Computed values

r2SCAN+U run on CuMn3(PO4)4 (Pm) finished: formation energy = -2.16 eV atom⁻¹
r²SCAN run on Rh5Ir6Zn (Immm) finished: Rh 4d electron count per atom (filled states) = 8.2, Rh 4d-band center vs. EF (occupied states) = -3.35 eV, Ir 5d electron count per atom (filled states) = 7.9, Ir 5d-band center vs. EF (occupied states) = -3.50 eV, Zn 3d electron count per atom (filled states) = 10, Zn 3d-band center vs. EF (occupied states) = -7.27 eV
r2SCAN+rVV10 run on Ge4TeSe3 (R3m) (remark: may be too low, without LO-TO splitting) finished: maximum phonon wavenumber = 212 cm^-1
r²SCAN run on Mg4GaSn3 (Pmm2) finished: ρλ product along the least favorable axis = 19.1 ×10⁻¹⁶ Ω m²